{"formula": "α-Y2Si2O7", "sg": "P-1", "case": "(01-1) surface, ending in 3 O over O", "xc": "r2SCAN", "surface formation energy [J m-2]": 1.1}
{"formula": "(110) delta-germanium(IV) sulfide surface", "sg": "No. 142", "case": "terminated by S over Ge", "xc": "r²SCAN+rVV10", "surface formation energy [J m-2]": 0.7}
{"formula": "(110) TiCoAgAl surface", "sg": "No. 99", "case": "16.1 Å film", "xc": "HSE06", "remark": "doubtful: it includes the strain energy of another functional's geometry", "surface formation energy [J m-2]": 1.3}
{"formula": "Bi3InO6", "sg": "R-3", "case": "(10-10) surface", "xc": "r2SCAN", "remark": "perhaps lowered by a distortion", "surface formation energy [J m-2]": 0.4}
{"formula": "(110) half-Heusler ErPtSb surface", "case": "terminated by ErPtSb over ErPtSb", "xc": "r2SCAN", "surface formation energy [J m-2]": 1.3}
{"formula": "(010) AgMgGaTe3 surface", "sg": "No. 8", "xc": "r2SCAN", "surface formation energy [J m-2]": 0.3}
{"formula": "(110) spinel Dy2CdS4 surface", "case": "terminated by a half-occupied layer of Dy over S", "xc": "r²SCAN+rVV10", "surface formation energy [J m-2]": 1.1}
{"formula": "CdInGaSnP4", "sg": "P222", "case": "(110) surface", "xc": "r²SCAN+rVV10", "surface formation energy [J m-2]": 0.8}